compound, symmetry, functional, remark, result
NaSnN (sodium tin nitride), "P63mc, no. 186", RPBE, -, volume of the unit cell (Z = 2) 114.2 Å³; volume per atom 19.03 Å³
Pt7Ge2Si2, "P3m1, no. 156", PET-MAD-S 1.6 (machine-learned potential), -, volume of the unit cell (11 atoms) 182.3 Å³
Sr2La2MgZr3O12, "P1, no. 1", r2SCAN, -, volume of the unit cell (Z = 1) 272.0 Å³; volume per atom 13.60 Å³
Si2CGe, "Pmn21, no. 31", GFN1-xTB (tight binding), -, volume of the unit cell 129.2 Å³; number of formula units Z 2; volume per atom 16.15 Å³
MgIn2S4 (magnesium indium sulfide), "Fd-3m, no. 227", MACE-MPA-0 (machine-learned potential), -, volume of the unit cell (56 atoms) 1282 Å³
CoCuSn4 intermetallic, "P4/mmm, no. 123", PET-OMat-S (machine-learned potential), -, volume of the unit cell 127.4 Å³; number of formula units Z 1; volume per atom 21.24 Å³
Er2RuAu3Sn2 intermetallic, "P-4m2, no. 115", PET-OMat-S (machine-learned potential), -, volume of the unit cell 166.5 Å³; number of formula units Z 1
La2YAl3O9 (lanthanum yttrium aluminum oxide), "Cmmm, no. 65", PBE, -, volume of the unit cell 323.7 Å³; number of atoms in the cell 30; volume per atom 10.79 Å³
CaCd2O3 (calcium cadmium oxide), "P-3m1, no. 164", LAK, -, volume of the unit cell 82.97 Å³; number of formula units Z 1
C12H16MoO6S4, "P-1, no. 2", r2SCAN+rVV10, -, volume of the unit cell (78 atoms) 794.0 Å³
ZnCdS2 (zinc cadmium sulfide), "I-42d, no. 122", optPBE-vdW, -, volume of the unit cell 371.0 Å³; number of formula units Z 4
SbSiTe3, "R-3, no. 148", HSE06, -, "volume of the unit cell (hexagonal axes, 30 atoms) 1046 Å³; volume per atom 34.88 Å³"
Ge2SeS2, P21/c, r2SCAN, -, volume of the unit cell (Z = 4) 542.0 Å³
NaZnCdAlSe3S, "P1, no. 1", r2SCAN0, -, volume of the unit cell (8 atoms) 198.5 Å³
1T-RhTe2, -, r2SCAN, -, volume of the unit cell 74.18 Å³; number of formula units Z 1; volume per atom 24.73 Å³
Nb2Ti2CN2, "Imm2, no. 44", SevenNet-0 (machine-learned potential), -, volume of the unit cell (14 atoms) 164.7 Å³; volume per atom 11.76 Å³
CuAg7O4, R-3m, MACE-MPA-0 (machine-learned potential), -, "volume of the unit cell (hexagonal axes, 36 atoms) 646.0 Å³; volume per atom 17.95 Å³"
Hf3MoAs6 (hafnium molybdenum arsenide), "P-31m, no. 162", r2SCAN+rVV10, -, volume of the unit cell (Z = 1) 222.6 Å³
MnRhCoAl intermetallic, "F-43m, no. 216", r2SCAN, -, volume of the unit cell 201.7 Å³; number of formula units Z 4
Au2AgGa2 intermetallic, "P-3m1, no. 164", HSE06, doubtful: it relaxed to a cell whose proportions differ from the given one's by over 8%, volume of the unit cell (Z = 1) 94.96 Å³
LiScS2, P-3m1, r2SCAN+rVV10, -, volume of the unit cell 71.28 Å³; number of atoms in the cell 4; volume per atom 17.82 Å³
Mg2Zn2STe3, Pmm2, SevenNet-0 (machine-learned potential), -, volume of the unit cell 232.1 Å³; number of atoms in the cell 8
Sn5Si7 (tin silicide), "P3m1, no. 156", GFN1-xTB (tight binding), -, volume of the unit cell 313.4 Å³; number of atoms in the cell 12
HfTaAl, P63/mmc, MACE-MPA-0 (machine-learned potential), -, volume of the unit cell (6 atoms) 108.8 Å³